Calculated properties

monoclinic Fe<sub>4</sub>Ni<sub>3</sub> in C2/m, No. 12 | DFT (PBEsol) (remark: another spin order may be lower) | magnetic moment: 11.64 μB/formula unit
trigonal GaScTe<sub>2</sub>Se in P-3m1, No. 164 | r²SCAN+rVV10 | magnetic moment per formula unit: 0.00 μB
rhombohedral Zr<sub>2</sub>Hf<sub>2</sub>SrLi<sub>6</sub>N<sub>8</sub> in R-3m, No. 166 | r2SCAN meta-GGA | total spin moment: 0.00 μB/formula unit
OsMgSr2O6 in Fm-3m | DFT (PBE) (remark: another spin order may be lower) | total magnetic moment: 1.92 μB/formula unit
L21 InPd<sub>2</sub>Mn | SOGGA | total magnetic moment per formula unit: 4.16 μ_B
tetragonal Cd<sub>2</sub>AgTlSe<sub>4</sub> in I-42m, No. 121 | DFT (PBEsol) | total spin moment per formula unit: 0.00 μB
trigonal Mn<sub>3</sub>MoGe<sub>2</sub>C<sub>2</sub> in P3m1, No. 156 | r²SCAN+rVV10 (remark: another spin order may be lower) | total spin moment: 6.05 μB/formula unit
monoclinic Sc<sub>2</sub>SiTe<sub>5</sub> in C2/m, No. 12 | r²SCAN+rVV10 | total spin moment per formula unit: 0.00 μB
Rh4Zn3As in Im-3m | r2SCAN meta-GGA | magnetic moment: 0.00 μB per formula unit
tetragonal SnHf<sub>24</sub>Si<sub>7</sub>O<sub>64</sub> in P-42m, No. 111 | r2SCAN meta-GGA | total magnetic moment: 0.00 μB per formula unit
B1 KCl | r2SCAN meta-GGA | magnetic moment: 0.00 μB/formula unit
rhombohedral Sn<sub>6</sub>Ge<sub>7</sub>Te<sub>10</sub>S<sub>3</sub> in R3, No. 146 | r²SCAN+rVV10 | magnetic moment: 0.00 μB/formula unit
Cu5S3 in P63/mmc | DFT (PBEsol) | total spin moment: 0.00 μB per formula unit
rhombohedral NbHf<sub>3</sub>C<sub>4</sub> in R-3m, No. 166 | r2SCAN meta-GGA | total magnetic moment per formula unit: 0.00 μ_B
tetragonal Re<sub>2</sub>BaSi<sub>2</sub> in I4/mmm, No. 139 | r2SCAN meta-GGA | total spin moment: 0.00 μB per formula unit
orthorhombic AlFeSi in Fddd, No. 70 | r2SCAN meta-GGA | total magnetic moment: 1.40 μB per formula unit
tetragonal AlCu<sub>2</sub>La<sub>5</sub> in I4/mcm, No. 140 | r2SCAN meta-GGA | magnetic moment: 0.74 μB/formula unit
orthorhombic Ni<sub>3</sub>MnFe<sub>2</sub>B<sub>6</sub> in Amm2, No. 38 | DFT (PBE) (remark: another spin order may be lower) | total magnetic moment: 2.62 μB/formula unit
trigonal TaHfCAs in P-3m1, No. 164 | r2SCAN meta-GGA | total magnetic moment: 0.00 μB per formula unit
hexagonal AlGdO<sub>3</sub> in P6<sub>3</sub>/mmc, No. 194 | r2SCAN meta-GGA | net moment: 0.00 μB/formula unit
orthoferrite FeTbO<sub>3</sub> | r²SCAN+U+rVV10 (remark: 4f moments left out) | total spin moment: 0.00 μB per formula unit
TiBaN2 in P4/nmm | r²SCAN+rVV10 | magnetic moment per formula unit: 0.00 μB
U2Pt3Si in P63/mmc | DFT (PBE) | net magnetic moment: 4.23 μB per formula unit
HfTaN2 in P4/mmm | r2SCAN meta-GGA | magnetic moment: 0.00 μB per formula unit
triclinic V<sub>6</sub>Zn<sub>2</sub>NiO<sub>18</sub> in P-1, No. 2 | PBE+U (remark: another spin order may be lower) | net magnetic moment: 2.00 μB/formula unit
orthorhombic V<sub>2</sub>NbS in Cmcm, No. 63 | r2SCAN meta-GGA | total magnetic moment per formula unit: 0.00 μ_B
tetragonal Mn<sub>2</sub>GeSe<sub>4</sub> in I-42m, No. 121 | r²SCAN+rVV10 | total magnetic moment: 0.00 μB/formula unit
cubic VS<sub>2</sub> in Pa-3, No. 205 | DFT-LDA (remark: doubtful: this method may have relaxed the cell to another structure than the given one; another spin order may be lower) | magnetic moment: 1.25 μB/formula unit
Heusler MnIr2Al in Fm-3m | HSE06 hybrid DFT (remark: other calculations of this phase find no net moment) | magnetic moment per formula unit: 4.30 μB
orthorhombic V<sub>2</sub>TiHfO<sub>8</sub> in Cmm2, No. 35 | AM05 (remark: another spin order may be lower) | total spin moment: 1.99 μB/formula unit
paramontroseite VO2 in Pnma | r²SCAN+rVV10 | magnetic moment per formula unit: 1.00 μB
SiH in P-3m1 | r²SCAN+rVV10 | magnetic moment: 0.00 μB per formula unit